Simulation summary

[DFT (r2SCAN)] scandium magnesium hafnium arsenide Sc2MgHfAs4 (space group P2/m): g(E_F) = 0.12 per eV per atom
[DFT (r2SCAN)] intermetallic Hf4RuIr3 (space group I4/mmm): g(E_F) = 0.49 per eV per atom
[DFT (r2SCAN)] intermetallic Fe3NiPt12 (space group P4/mmm): g(E_F) = 0.69 per eV per atom
[DFT (r2SCAN)] barium gold gallium germanide Ba2Au6GaGe (space group Immm): g(E_F) = 0.29 per eV per atom
[DFT (r2SCAN)] Sr2Rh4Sn3 (space group Cmce): g(E_F) = 0.41 per eV per atom
[DFT (r2SCAN)] intermetallic MnCo6In5 (space group Cmmm): g(E_F) = 0.49 per eV per atom
[DFT (r2SCAN)] intermetallic Ca3La2Rh2 (space group C2/m): g(E_F) = 0.46 per eV per atom
[DFT (r2SCAN)] L10 VIr (space group P4/mmm): g(E_F) = 0.78 per eV per atom
[DFT (r2SCAN)] ordered Pt3In0.75Ga0.25 (space group P4/mmm): g(E_F) = 0.76 per eV per atom
[DFT (r2SCAN)] Mg6AuGa (space group I4/mmm): g(E_F) = 0.34 per eV per atom
[DFT (r2SCAN)] intermetallic La2PdGa7 (space group P4mm): g(E_F) = 0.27 per eV per atom
[DFT (r2SCAN)] nickel scandium sulfide NiScS2 (space group P3m1): g(E_F) = 0.54 per eV per atom